DFT results

orthorhombic SrScCuSSe₂ [#63] was studied in r²SCAN, where its unit-cell volume equals 519.9 Å³ and its number of formula units Z equals 4.

monoclinic HfZrTi₂Si₄ [#6] was studied in GGA-PBEsol, where its cell volume equals 126.6 Å³ and its number of formula units Z equals 1.

trigonal Ga₃Al₃N₄Sb₂ [#156] was studied in GGA-PBEsol, where its conventional cell volume (12 atoms) equals 186.9 Å³.

Within r²SCAN, monoclinic FrNa₂I₂Br [#8] is found to have a volume of the unit cell (24 atoms) of 931.7 Å³ and a volume per atom of 38.82 Å³.

tetragonal Ni₁₅Zn₄Sn [#123] was studied in r²SCAN, where its unit-cell volume (20 atoms) equals 226.8 Å³.

tetragonal Cs₂RhH₅ [#102] was studied in r²SCAN, where its unit cell volume (16 atoms) equals 373.8 Å³ and its volume per atom equals 23.36 Å³.

Within GGA-PBEsol, tetragonal TiTaRuAl [#99] is found to have a conventional cell volume (Z = 1) of 62.52 Å³.

orthorhombic Sc₃Ni [#63] was studied in GGA-PBEsol, where its unit cell volume equals 318.2 Å³ and its number of atoms in the cell equals 16.

Within HSE, orthorhombic SrCaIr₄Ge₄ [#65] is found to have a cell volume V of 366.8 Å³, a number of formula units Z of 2 and a volume per atom of 18.34 Å³.

Within r²SCAN, trigonal Y₂CmN₃ [#164] is found to have a volume of the conventional unit cell of 90.66 Å³ and a number of atoms in the cell of 6.

monoclinic Na₃MnRh₂Se₆ [#12] was studied in r²SCAN, where its volume of the unit cell (Z = 2) equals 496.6 Å³.

tetragonal KCuO [#139] was studied in HSE, where its conventional cell volume equals 481.9 Å³, its number of atoms in the cell equals 24 and its volume per atom equals 20.08 Å³.

Within PET-OMat-S (machine-learned potential), orthorhombic Pd₂B [#58] is found to have a unit cell volume (Z = 2) of 77.70 Å³ and a volume per atom of 12.95 Å³.

Within GGA-PBEsol, tetragonal Mn₆GaGe [#123] is found to have a cell volume (Z = 1) of 95.91 Å³ and a volume per atom of 11.99 Å³.

Within r²SCAN, orthorhombic Ca₃AlAs₃ [#62] is found to have a conventional cell volume (28 atoms) of 688.2 Å³.

Within GGA-PBEsol, TiCr2SiC4 [P3m1] is found to have a unit cell volume of 85.67 Å³ and a number of atoms in the cell of 8.

Within r²SCAN, rhombohedral H₃₀Si₁₄C₆O₂₅ [#148] is found to have a unit-cell volume (hexagonal axes) of 3467 Å³ and a number of formula units Z of 3.

Within r²SCAN, trigonal Ca₂Au₆Sb [#147] is found to have a unit cell volume (27 atoms) of 582.1 Å³.

Ca2Pd7Al12 [P-6] was studied in r²SCAN, where its volume of the unit cell equals 353.4 Å³ and its number of atoms in the cell equals 21.

tetragonal ScCdInC₂ [#115] was studied in GGA-PBE, where its cell volume (Z = 1) equals 87.80 Å³.

Within r²SCAN+rVV10, K2In2As3 [P21/c] is found to have a unit cell volume (56 atoms) of 1618 Å³.

SrThO3 [Pm-3m] was studied in r²SCAN+rVV10, where its unit cell volume (5 atoms) equals 93.05 Å³.

Within r²SCAN, BeGaAlO4 [Pnma] is found to have a unit cell volume (28 atoms) of 240.0 Å³.

orthorhombic Hf₂SnN₄ [#63] was studied in r²SCAN, where its unit cell volume (28 atoms) equals 339.0 Å³.

Within GGA-PBE, willemite-II Si₃N₄ [#220] is found to have a cell volume of 275.7 Å³ and a number of formula units Z of 4.

Within GGA-PBEsol, rhombohedral GaAl₃BAs₅ [#160] is found to have a unit cell volume (hexagonal axes, 30 atoms) of 629.0 Å³.

trigonal Sc₃AgGa₂ [#164] was studied in r²SCAN, where its unit cell volume (Z = 2) equals 230.2 Å³.

Within r²SCAN, CuFeS2 [P-1] is found to have a unit cell volume (16 atoms) of 292.6 Å³ and a volume per atom of 18.29 Å³.

hexagonal CuSe was studied in PET-MAD-S 1.6 (machine-learned potential), where its unit cell volume (Z = 6) equals 239.2 Å³ and its volume per atom equals 19.93 Å³.

monoclinic Cu₄SiGeSe₆ [#8] was studied in GGA-PBEsol, where its cell volume equals 497.9 Å³, its number of formula units Z equals 2 and its volume per atom equals 20.75 Å³.

Within r²SCAN+rVV10, trigonal VW₂Te₂Se₄ [#156] is found to have a unit cell volume (Z = 1) of 205.6 Å³.

Within r²SCAN+rVV10, rhombohedral RuPoBr₆ [#146] is found to have a conventional cell volume (hexagonal axes) of 728.2 Å³ and a number of atoms in the cell of 24.